Calculated properties

Task: estimate the HSE06 result for ScPdAg [Fmm2].
Answer: unit cell volume 214.4 Å³ and number of atoms in the cell 12

Task: estimate the r2SCAN result for Mg2Sc6O [Fm-3m].
Answer: conventional cell volume 752.7 Å³ and number of atoms in the cell 36

Task: estimate the SevenNet-0+D3(BJ) (machine-learned potential) result for LiNbFePb [F-43m].
Answer: unit cell volume (16 atoms) 233.2 Å³

Task: estimate the HSEsol result for Pb31TeSe32 [P1].
Answer: cell volume 1821 Å³ and number of formula units Z 1

Q: What does rev-vdW-DF2 give for GeS [Amm2]?
A: The cell volume (Z = 6) is 256.1 Å³ and the volume per atom is 21.34 Å³.

Task: estimate the PBE0 result for Al2SbAs [R-3m].
Answer: cell volume (hexagonal axes, 24 atoms) 641.9 Å³

Task: estimate the r2SCAN result for Zr2AsSe [P4/mmm].
Answer: unit cell volume (Z = 1) 81.64 Å³

Q: What does SevenNet-l3i5 (machine-learned potential) give for Hf2ZrGeO8 [Cmmm]?
A: The unit cell volume is 290.1 Å³, the number of atoms in the cell is 24 and the volume per atom is 12.09 Å³.

Task: estimate the PBE result for PbHf2O5 [Amm2].
Answer: cell volume V (16 atoms) 231.7 Å³ and volume per atom 14.48 Å³

Task: estimate the HSE06 result for In3GaSbPAs2 [Cm].
Answer: unit cell volume 445.5 Å³ and number of formula units Z 2

Q: What does MACE-MPA-0 (machine-learned potential) give for Ba3In2O5Te [P4/mmm]?
A: The cell volume is 224.7 Å³ and the number of formula units Z is 1.

Task: estimate the r2SCAN result for Ag3Au2Sn [C2].
Answer: cell volume V 219.1 Å³, number of atoms in the cell 12 and volume per atom 18.26 Å³

Q: What does PBEsol give for Pb2SeTe [Imma]?
A: The volume of the unit cell is 986.5 Å³, the number of formula units Z is 8 and the volume per atom is 30.83 Å³.

Task: estimate the HSE06 result for Rb2SeCl4Br2 [I4/mmm].
Answer: volume of the conventional unit cell 564.4 Å³ and number of atoms in the cell 18

Task: estimate the PBE+D3(BJ) result for In4Sb3As [P-43m].
Answer: volume of the unit cell 269.7 Å³, number of formula units Z 1 and volume per atom 33.71 Å³

Q: What does LDA give for LiNbRuSi [F-43m]?
A: The unit cell volume is 210.1 Å³ and the number of atoms in the cell is 16.

Q: What does r2SCAN give for Zr2ZnN [P6_3/mmc]?
A: The unit cell volume is 130.3 Å³, the number of formula units Z is 2 and the volume per atom is 16.29 Å³.

Q: What does vdW-DF-C09 give for hcp Ag?
A: The cell volume V is 33.75 Å³ and the number of atoms in the cell is 2.

Q: What does PBE give for GaYN2 [P3m1]?
A: The unit-cell volume (4 atoms) is 60.58 Å³.

Q: What does MACE-MPA-0 (machine-learned potential) give for Ta2Nb2HfC5 [C2/m]?
A: The unit cell volume is 230.1 Å³, the number of formula units Z is 2 and the volume per atom is 11.50 Å³.

Task: estimate the PBE0 result for rock salt LaP.
Answer: volume of the unit cell (Z = 4) 222.0 Å³

Task: estimate the r²SCAN+rVV10 result for AuSn2SiAs3 [P1].
Answer: unit cell volume 1607 Å³ and number of atoms in the cell 70

Q: What does CHGNet 0.3.0+D3(BJ) (machine-learned potential) give for As [P4_2/mnm]?
A: The unit cell volume is 84.19 Å³ and the number of atoms in the cell is 4.

Task: estimate the r2SCAN result for ZrTi5Al3 [P-6m2].
Answer: conventional cell volume (18 atoms) 308.7 Å³